First-principles data

CaMgS2 [Cmcm] by r2SCAN meta-GGA → structural energy difference relative to the R-3m form 67.81 meV per atom